compound; space group; system; theory; magnetic-ion PDOS normalized to the total DOS at the poorer DMFT gap edge (0 when the gap is absent or determined by a wide band) [%]
K3Fe2Co4As6; No. 12; double counting: fixed, kelvin: 600; r2SCAN+DMFT at 600 K with a fixed double counting; 0.00
TiPdAu3; No. 8; double counting: fixed, bands: r2scan, kelvin: 600; r2SCAN+DMFT at 600 K with a fixed double counting; 0.00
tricobalt tetraselenide (Co3Se4); No. 12; j: 0.7, double counting: fixed, bands: r2scan, kelvin: 600; r2SCAN+DMFT at 600 K with J = 0.7 eV and a fixed double counting; 0.00
Th2Mn2Co15; R-3m; -; r2SCAN+DMFT at 600 K with a fixed double counting; 0.00